Simulation summary

Task: estimate the r²SCAN result for Zr8Sn2C3N3 (P-3m1).
Answer: unscreened free-carrier plasma energy ħω_p 3.49 eV, lowest bare plasma energy over all polarisations 2.60 eV, energy of the lowest plasmon mode 15.79 eV, Q_LSP (−ε′/ε″) at 633 nm 0.13, fraction of incident sunlight absorbed by an opaque specimen 42 % and light transmittance τv of a 10 nm layer 24 %

Q: What does r²SCAN give for TiU2 (P6/mmm)?
A: The unscreened free-carrier plasma energy ħω_p is 3.91 eV, the lowest bare plasma energy over all polarisations is 3.53 eV, the energy of the lowest plasmon mode is 12.38 eV, the Q_LSP (−ε′/ε″) at 633 nm is 0.09, the fraction of incident sunlight absorbed by an opaque specimen is 30 % and the light transmittance τv of a 10 nm layer is 8 %.